Simulation summary

Task: estimate the first-order quasi-harmonic phonons in HSE06 (with r2SCAN's k-mesh correction) result for CaMgTe$_{2}$ in R$\bar{3}$m, no. 166.
Answer: mean linear thermal expansion at 300 K by HSE06 18.3 10⁻⁶/K, mean Grüneisen parameter at 300 K by HSE06 1.76, thermal pressure coefficient at 300 K by HSE06 2.40 MPa/K, Reuss bulk modulus at 300 K by HSE06 41.9 GPa, heat capacity at constant pressure at 300 K by HSE06 99.2 J/(mol K) and volume at 300 K with vibrations by HSE06 29.67 Å³ per atom

Task: estimate the first-order quasi-harmonic phonons in HSE06 (with r2SCAN's k-mesh correction) result for Cu$_{4}$SrZn$_{2}$ in P2$_{1}$/c, no. 14.
Answer: mean linear thermal expansion at 300 K by HSE06 23.0 10⁻⁶/K, mean Grüneisen parameter at 300 K by HSE06 1.73, thermal pressure coefficient at 300 K by HSE06 4.21 MPa/K, Reuss bulk modulus at 300 K by HSE06 55.8 GPa, heat capacity at constant pressure at 300 K by HSE06 176.4 J/(mol K) and volume at 300 K with vibrations by HSE06 16.89 Å³ per atom

Task: estimate the first-order quasi-harmonic phonons in HSE06 (with r2SCAN's k-mesh correction) result for Ba$_{7}$Nb$_{4}$O$_{21}$Ti$_{2}$ in R$\bar{3}$m, no. 166.
Answer: mean linear thermal expansion at 300 K by HSE06 12.4 10⁻⁶/K, mean linear thermal expansion from 300 to 1000 K by HSE06 13.4 10⁻⁶/K, mean Grüneisen parameter at 300 K by HSE06 1.85, thermal pressure coefficient at 300 K by HSE06 4.39 MPa/K, Reuss bulk modulus at 300 K by HSE06 113.7 GPa and heat capacity at constant pressure at 300 K by HSE06 697 J/(mol K)

Task: estimate the first-order quasi-harmonic phonons in HSE06 (with r2SCAN's k-mesh correction) result for Mo$_{2}$O$_{7}$Sr in P2$_{1}$/c, no. 14.
Answer: mean linear thermal expansion at 300 K by HSE06 37.3 10⁻⁶/K, mean Grüneisen parameter at 300 K by HSE06 0.76, thermal pressure coefficient at 300 K by HSE06 1.38 MPa/K, heat capacity at constant pressure at 300 K by HSE06 191 J/(mol K), volume at 300 K with vibrations by HSE06 17.48 Å³ per atom and share of the positive part of the expansion at 300 K that modes with a negative Grüneisen parameter cancel, by HSE06 6 %